Q: What does r²SCAN give for Ta17Zn5 [P2/m]?
A: The volume of the conventional unit cell (22 atoms) is 379.7 Å³ and the volume per atom is 17.26 Å³.

Task: estimate the WC result for Rb2Se5 [C2/m].
Answer: volume of the conventional unit cell (14 atoms) 424.8 Å³ and volume per atom 30.34 Å³

Q: What does r²SCAN give for BaSrHfZrO6 [P4/nmm]?
A: The volume of the conventional unit cell (20 atoms) is 288.6 Å³.

Q: What does r²SCAN give for CrMnRh2 [Cmmm]?
A: The volume of the conventional unit cell is 108.8 Å³ and the number of atoms in the cell is 8.

Q: What does r²SCAN give for CuNbO4 [P2/c]?
A: The volume of the conventional unit cell (Z = 2) is 130.2 Å³.

Task: estimate the r²SCAN result for Al2CN [Pm].
Answer: volume of the conventional unit cell (Z = 2) 90.48 Å³

Task: estimate the r²SCAN result for Ca8Au2Ga [Cm].
Answer: volume of the conventional unit cell 701.4 Å³ and number of formula units Z 2

Task: estimate the PBEsol+D3(BJ) result for AlB2-type magnesium diboride [P6/mmm].
Answer: volume of the conventional unit cell (3 atoms) 27.63 Å³ and volume per atom 9.211 Å³

Q: What does GGA-PBEsol give for RbKSe5 [Cm]?
A: The volume of the conventional unit cell is 402.8 Å³, the number of atoms in the cell is 14 and the volume per atom is 28.77 Å³.

Task: estimate the LDA result for PdIn2Br4Cl2 [I4/mmm].
Answer: volume of the conventional unit cell (Z = 2) 451.2 Å³

Q: What does r2SCAN+rVV10 give for CaLa3C [R-3m]?
A: The volume of the conventional unit cell (hexagonal axes) is 965.4 Å³ and the number of atoms in the cell is 30.

Task: estimate the optB86b-vdW result for half-Heusler TiIrSb [F-43m].
Answer: volume of the conventional unit cell 231.5 Å³ and number of formula units Z 4

Task: estimate the PET-MAD-S 1.6 (machine-learned potential) result for MgGeP2 (magnesium germanium phosphide) [Pna21].
Answer: volume of the conventional unit cell (16 atoms) 356.4 Å³

Q: What does r2SCAN+U give for V3O5 (trivanadium pentoxide) [P2/c]?
A: The volume of the conventional unit cell is 329.6 Å³, the number of formula units Z is 4 and the volume per atom is 10.30 Å³.

Q: What does r²SCAN give for RbIrS2 [P-3m1]?
A: The volume of the conventional unit cell is 85.80 Å³ and the number of formula units Z is 1.

Q: What does GGA-PBEsol give for In2Ga2NSb3 [P3m1]?
A: The volume of the conventional unit cell (8 atoms) is 215.5 Å³ and the volume per atom is 26.94 Å³.

Q: What does WC give for SnO2 (tin dioxide) [P3221]?
A: The volume of the conventional unit cell (9 atoms) is 151.9 Å³ and the volume per atom is 16.88 Å³.

Q: What does r²SCAN give for Na3AsS4 (sodium thioarsenate) [P-421c]?
A: The volume of the conventional unit cell is 352.5 Å³ and the number of formula units Z is 2.

Q: What does GGA-PBEsol give for Mg2Hg4S3Te3 [P3m1]?
A: The volume of the conventional unit cell is 347.4 Å³ and the number of atoms in the cell is 12.

Task: estimate the r²SCAN result for Sc3Fe8Al [R3m].
Answer: volume of the conventional unit cell (hexagonal axes) 510.5 Å³ and number of formula units Z 3

Task: estimate the r2SCAN+rVV10+SOC result for C10F8N2 [P21/c].
Answer: volume of the conventional unit cell (40 atoms) 508.5 Å³ and volume per atom 12.71 Å³

Q: What does r²SCAN give for ZrMo2C [P63/mmc]?
A: The volume of the conventional unit cell (8 atoms) is 120.3 Å³.

Q: What does GGA-PBE give for EuNi2As2 [P4/nmm]?
A: The volume of the conventional unit cell is 169.0 Å³ and the number of atoms in the cell is 10.

Q: What does r2SCAN+rVV10 give for CsIr2Sb2 [I4/mmm]?
A: The volume of the conventional unit cell (Z = 2) is 274.2 Å³.

Task: estimate the r²SCAN result for LiCo7 [Im-3m].
Answer: volume of the conventional unit cell 174.2 Å³ and number of atoms in the cell 16

Q: What does r²SCAN give for PbZr(AsO4)2 [I-4]?
A: The volume of the conventional unit cell (Z = 2) is 286.1 Å³ and the volume per atom is 11.92 Å³.

Task: estimate the r2SCAN+U+rVV10 result for Li4Ni3Ti5O16 [P1].
Answer: volume of the conventional unit cell 284.8 Å³, number of formula units Z 1 and volume per atom 10.17 Å³

Q: What does r²SCAN give for Be2BO2(BO3) [Ima2]?
A: The volume of the conventional unit cell is 302.8 Å³ and the number of formula units Z is 4.

Task: estimate the r2SCAN+rVV10 result for Ru4GeSi [P4/mmm].
Answer: volume of the conventional unit cell (6 atoms) 89.63 Å³

Q: What does GGA-PBEsol give for NiFe [P2/m]?
A: The volume of the conventional unit cell is 64.77 Å³ and the number of atoms in the cell is 6.

Task: estimate the LDA result for Sr2AlNbO6 [Fm-3m].
Answer: volume of the conventional unit cell (40 atoms) 456.4 Å³

Task: estimate the r²SCAN result for SiGeO4 [P1].
Answer: volume of the conventional unit cell (18 atoms) 233.9 Å³